Calculations on ordered GeS0.5Se0.5 in Pmc2_1 with DFT (LDA) yield a volume of the unit cell (8 atoms) of 160.9 Å³.